Calculated properties

sodium phosphite (space group P21/c) was studied in r2SCAN meta-GGA, where its electronic permittivity equals 2.34, its ionic permittivity equals 3.12, its refractive index equals 1.53, its birefringence equals 0.005, its reflectance below the gap equals 0.044 and its electronic polarisability equals 6.15 Å³ per formula unit.

Within DFT-LDA, Zn_Hg in Cu2HgSiSeTe3 (space group Cm) (1 of 4 replaced) (remark: doubtful: it includes the strain energy of another functional's geometry) is found to have a substitution energy of -0.5 eV.

As measured, Be5Fe (UNi5 type, F-43m) has a = 5.884 Å. As measured, Be5Fe (phase not stated) has a density of 3.289 g/cm³ (X-ray density). Be5Fe (space group F-43m) (spins ferromagnetic) was studied in DFT (PBEsol), where its lattice constant a equals 5.790 Å, its density equals 3.452 g/cm³ and its mean distance to the nearest neighbour equals 2.155 Å.

Within r2SCAN+rVV10, Ba2Ag2ThSe5 (space group C2/m) is found to have a hole mass (along b) of 0.38 m_e, a hole mass (at 13° from a) of 1.1 m_e and a hole mass (at 13° from the normal to the ab plane) of 2.4 m_e.

Within r2SCAN with HSE06 band edges, Cl_O in tetragonal yttrium niobate is found to have an emission width at 300 K (hole capture at charge 0) of 0.63 eV.

Within r2SCAN+U, MnNbF6 (space group P-1) is found to have a mean electron mass of 44.00 electron masses.

Tl3Pb2NpSe6 (space group C2/m) was studied in r2SCAN+rVV10, where its sizes of spin moments (with spin-orbit coupling, Np) equals 2.53 μB.

Within r2SCAN+rVV10, Pb2SeTe (space group Pmn21) is found to have a volume of 32 Å³ per atom.

Within r2SCAN+rVV10, a hexagonal Sm(0001)/monoclinic ZnSiO3(110) stack (remark: this method failed a lab check: work of separation) is found to have a work of separation of 2.62 J/m².

Within HSE06 hybrid DFT, the (131) facet of Mg2NiO3 (space group C2/m) (top layer Mg2NiO3, then Mg2NiO3, from the bulk band edges) is found to have a surface ionization energy of 5.7 eV.

the cubic InAs(110)/orthorhombic Au2O3(010) interface was studied in r2SCAN+rVV10 with HSE06 band edges, where its valence offset (film less substrate) equals 0.67 eV and its conduction offset (film less substrate) equals -1.54 eV.

Within the RPA on formation and cohesion (on r2SCAN's orbitals), Sc2MoN3 (space group P63/mmc) is found to have a formation energy by the RPA of -1.43 eV per atom and a cohesive energy by the RPA of 6.18 eV per atom.

Within r2SCAN+rVV10 with dielectric-dependent hybrid r2SCAN band edges, the cubic SnTe(110)/cubic CdTe(110) interface (remark: this method missed its lab check) is found to have a valence offset (film less substrate) of 1.12 eV and a conduction offset (film less substrate) of -0.29 eV.

Within r2SCAN with spin–orbit coupling, C11H9CuIN3O (space group P-1) (remark: The undoped crystal's own electrons and holes change the coefficient by 10 μV/K or more up to 10¹⁹ per cm³ at 900 K, and the second set's often at heavier doping and lower temperature too. Those values, of which some even have their sign reversed, hang on the gap, and on giving electrons and holes the same relaxation time. r2SCAN usually makes a gap too narrow. HSE06 gives these bands a gap of 2.62 eV; The holes are so heavy that they may hop rather than move in bands, which the calculation assumes) is found to have a undoped conductivity over relaxation time (900 K) of 0.0011 ×10¹⁸ per Ω m s.

MnRhTeO6 (space group P-31c) was studied in r2SCAN+U, where its sizes of spin moments (with spin-orbit coupling, Mn) equals 4.11 μB, its sizes of spin moments (with spin-orbit coupling, Rh) equals 0.30 μB and its net spin moment (with spin-orbit coupling) equals 4.01 μB per formula unit.

a cubic PrN(100)/trigonal Mg4Ta2O9(0001) stack was studied in r2SCAN+rVV10, where its work of separation equals 1.24 J/m², its shortest distance across equals 2.04 Å and its interface dipole equals 1.25 eV.

Within r2SCAN meta-GGA, GdFe6Ga6 (space group Immm) is found to have an elastic constant (C44) of 49.8 GPa, an elastic constant (C55) of 72.6 GPa and an elastic constant (C66) of 55.7 GPa.

the cubic AlAs(111)A/rhombohedral CdCl2(0001) interface was studied in r2SCAN+rVV10 with HSE06 band edges, where its valence offset (film less substrate) equals 4.30 eV and its conduction offset (film less substrate) equals 1.42 eV.

Within r2SCAN+rVV10, C5H7N3O3 (space group P21/c) is found to have an electron density of states mass of 11 m_e, an effective density of conduction states at 300 K of 8.9e+20 per cm³, a distance to the next conduction band of 0.00 eV, a hole mass of 7.7 m_e, a hole density of states mass of 6.8 m_e and an effective density of valence states at 300 K of 4.4e+20 per cm³.

Within r2SCAN meta-GGA, a two-dimensional (2D) nanosheet of CdI2-type cobalt(II) bromide (N = 4 layers) is found to have a largest spin moment on one atom of 2.606 μB.

Within r2SCAN+rVV10, Ag4Sn2Te5 (space group R-3m) is found to have a volume of 29 Å³ per atom.

Eu6ReO12 (space group R-3) was studied in r2SCAN meta-GGA, where its states at the Fermi level equals 0.63 per eV per atom.

ErCo3Si2 (space group Imma) (compare: mixture) was studied in DFT (PBEsol) (remark: 4f levels left out), where its volume in PBEsol equals 12.98 Å³ per atom and its formation energy in PBEsol equals -0.804 eV per atom.

Within rVV10, GeBi2S2Te2 (space group R3m) is found to have a lowest optical phonon at the zone centre (negative if imaginary) of 31.17 cm⁻¹.

Within r2SCAN+rVV10 shifted to the HSE06 gap, C17H14ClFN2O (space group P-1) is found to have a refractive index at 589 nm (at 42° from b) of 1.73, a refractive index at 589 nm (at 49° from b) of 1.77 and a refractive index at 589 nm (at 43° from c) of 2.14.

Within r2SCAN+U on a learned potential's paths, Sc_i migration in Mn2Sc2O7 (space group Fd-3m) (ion charge: 3, path: the easiest) is found to have a migration barrier of 1.50 eV.

H_i in CuBe4BTe6 (space group C222) was studied in the study of a defect (r2SCAN+rVV10, against HSE06's band edges), where its defect's formation energy in mid-gap, under the growth that favours it equals 1.02 eV.

Fm-3m Cu(110) on Cmc21 BaMgF4(010) was studied in r2SCAN+rVV10 with HSE06 band edges (remark: this method failed a lab check: a barrier's change between two metals on one substrate), where its electron barrier equals 2.91 eV and its hole barrier equals 6.55 eV.

Within r2SCAN, with independent particles, PuTa2Ru3 (space group P4/mmm) is found to have a film's extinction coefficient k at 248 nm of 2.92 and a film's refractive index n at 248 nm of 2.30.

Cs6MnTe4 (space group P63mc) was studied in r2SCAN+rVV10, where its theoretical band gap equals 1.6 eV.

AlP(001) with a PdSn3 overlayer was studied in r2SCAN with HSE06 band edges (remark: this method failed its lab check), where its electron barrier equals 0.58 eV and its hole barrier equals 1.67 eV.

LiIn2S3I (space group Cm) was studied in r2SCAN with spin–orbit coupling, where its valence spin splitting equals 0.00 meV, its valence spin splitting coefficient α equals 0.17 eV Å, its conduction spin splitting equals 0.00 meV and its conduction spin splitting coefficient α equals 0.20 eV Å.